DFT results

monoclinic Ag₄Cd₂Si₂SeS₇ (Pm) / AM05 / electron band mass 0.18 m_0
triclinic PbSi₃Ge₈ (P1) / hybrid DFT (HSE06) (remark: doubtful) / electron band mass 0.13 m_0
TlCuInF6 (Imma) / DFT (r2SCAN) / electron band mass 3.20 m_0
monoclinic Cd(HSO₄)₂ (P2₁/c) / r²SCAN+rVV10 / electron band mass 0.64 m_0
rhombohedral Rb₂AgPu₃O₁₂ (R3̄m) / DFT (r2SCAN) / electron band mass 2.10 m_0
orthorhombic TeF₄ (P2₁2₁2₁) / r²SCAN+rVV10 / electron band mass 1.60 m_0
trigonal Ba₃Sr₂Nb₄O₁₅ (P3m1) / DFT (PBEsol) / electron band mass 0.86 m_0
tetragonal GaAl₄As₄Sb (I4̄m2) / DFT (r2SCAN) / electron band mass 0.16 m_0
C5H8N4O (P21/c) / r²SCAN+rVV10 / electron band mass 13.00 m_0
orthorhombic NaBeCrS₃ (Cmcm) / DFT (r2SCAN) / electron band mass 1.10 m_0
trigonal Lu₂CAt₂ (P3̄m1) / r²SCAN+rVV10 / electron band mass 0.47 m_0
monoclinic KBiW₂O₈ (C2/c) / DFT (r2SCAN) / electron band mass 1.60 m_0
monoclinic Sc₄Np₄O₁₁ (Pm) / DFT (r2SCAN) / electron band mass 1.60 m_0
monoclinic C₈H₂F₄Se₄ (C2/m), under 4.5 GPa / r²SCAN+D3(BJ) (remark: doubtful) / electron band mass 1.68 m_0
orthorhombic Na₂CuH₃ (Cmce) / DFT (r2SCAN) / electron band mass 0.77 m_0
tetragonal Cs₂GeF₂Cl₄ (I4/mmm) / r²SCAN+SOC / electron band mass 0.81 m_0
Sr2La3ScSn2O12 (R3) / DFT (PBEsol) / electron band mass 0.53 m_0
orthorhombic GaGeI (Cmcm) / r²SCAN+rVV10 / electron band mass 0.22 m_0
cubic CdO₂ / DFT (r2SCAN) / electron band mass 2.50 m_0
C9H16B10O (P-1) / r²SCAN+rVV10 / electron band mass 9.30 m_0
tetragonal CsK₂PdF₅ (P4/mbm) / DFT (r2SCAN) / electron band mass 23.00 m_0
tetragonal Li₂MgZnBi₂ (P4̄m2) / mBJ / electron band mass 0.04 m_0
LiLuOS (P4/nmm) / DFT (PBEsol) / electron band mass 0.36 m_0
orthorhombic GdTa₃O₉ (Pnma) / DFT (r2SCAN) / electron band mass 1.40 m_0